KGa3Cl8 in C2/m; r²SCAN+rVV10; main component V_zz of the EFG tensor at K -1.82 ×10²¹ V/m²; asymmetry parameter η of the K EFG tensor 0.56; magnitude of the K quadrupole coupling constant 2.66 MHz; highest pure quadrupole resonance frequency of potassium 1.40 MHz